DFT results

| Compound | Space group | System | Theory | V/N [A^3/atom] |
|---|---|---|---|---|
| GaAl2BN4 | #82 | -2% biaxial strain in the (001) plane | PET-MAD-S 1.6 (machine-learned potential) | 9.1 |
| Pt2Ge5 | #15 | - | r2SCAN | 17.8 |